1. Ni5PtB6 (space group Cm): PET-OMat-S (machine-learned potential) volume 9 Å³/atom
2. FeGeMnNb (space group F$\bar{4}$3m): r2SCAN states at the Fermi level 0.38 per eV per atom